We ran r2SCAN+rVV10 on zinc-blende CaTe and found that its volume of the conventional unit cell is 349.6 Å³, its number of atoms in the cell is 8 and its volume per atom is 43.70 Å³.
We ran HSE06 on Al2Pt2TaGe (I4/mmm, tetragonal) and found that its volume of the conventional unit cell is 365.1 Å³, its number of atoms in the cell is 24 and its volume per atom is 15.21 Å³.
When rhombohedral Bi2Se3 (R-3m) is calculated with HSE06+D3(BJ), the volume of the conventional unit cell (hexagonal axes, 15 atoms) is 409.0 Å³.
When NbSi3C4 (Cm) is calculated with HSE06, the volume of the conventional unit cell (16 atoms) is 180.0 Å³ and the volume per atom is 11.25 Å³.
We ran r2SCAN on BaP2TeO8 (C2/m, monoclinic) and found that its volume of the conventional unit cell (Z = 2) is 359.0 Å³.
When RbP3Te2O12 (R-3c) is calculated with r2SCAN, the volume of the conventional unit cell (hexagonal axes) is 1760 Å³ and the number of atoms in the cell is 108.
When TaNiSi (F-43m) is calculated with r2SCAN+rVV10, the volume of the conventional unit cell (Z = 4) is 177.2 Å³.
We ran rev-vdW-DF2 on VSbO3 (P4mm, tetragonal) (remark: not the ground state) and found that its volume of the conventional unit cell is 60.56 Å³ and its number of formula units Z is 1.
We ran r2SCANh on Nb3Al5Ga6MgO24 (Cm, monoclinic) and found that its volume of the conventional unit cell is 849.4 Å³ and its number of atoms in the cell is 78.
We ran PET-OMat-S (machine-learned potential) on AgPd2V (P4/mmm, tetragonal) and found that its volume of the conventional unit cell is 61.45 Å³ and its number of formula units Z is 1.
We ran PBE on MnCoPd3Fe3 (Pmm2) and found that its volume of the conventional unit cell (Z = 1) is 108.6 Å³ and its volume per atom is 13.57 Å³.
When Ga2Zn2O5 (R3m, rhombohedral) is calculated with PBEsol, the volume of the conventional unit cell (hexagonal axes, 27 atoms) is 296.1 Å³.